DFT-HSE06 predicts that LiO2Cl [Cmcm] (remark: doubtful: it relaxed to a cell whose proportions differ from the given one's by over 8%) has a theoretical energy gap of 4.9 eV.
r2SCAN+rVV10 gives C12H8ClNO5S [P-1] a formation energy relative to the convex hull of 401 meV atom⁻¹, an atomisation energy per atom of 5.01 eV/atom and a density ρ of 1.73 g cm⁻³.
DFT-r2SCAN predicts that NbRhBa2O6 [Fm-3m] has a density ρ of 7.09 g cm⁻³, an energy above the lowest-energy combination of other phases of 12 meV atom⁻¹ and an atomisation energy per atom of 5.97 eV/atom.
DFT-r2SCAN predicts that NbCsCl3 [P6_3/mmc] (lattice fixed to that of CsVCl3) (remark: doubtful: a missing or small moment may come from starting with too little spin, or none) has a theoretical energy gap of 0.0 eV.